Compound  Space group  Theory  Result
B2 TiCo  Pm3̄m  optB88-vdW  volume of the conventional unit cell 26.20 Å³; number of atoms in the cell 2; volume per atom 13.10 Å³
Y2HfAlN  P4/mmm  DFT-r2SCAN  volume of the conventional unit cell 100.2 Å³; number of atoms in the cell 5
nickel oxide Ni₇O₈  Fm3̄m  r2SCAN+U+rVV10  volume of the conventional unit cell 565.8 Å³; number of atoms in the cell 60
Pt5Au  P4/mmm  OFR2  volume of the conventional unit cell 92.66 Å³; number of formula units Z 1; volume per atom 15.44 Å³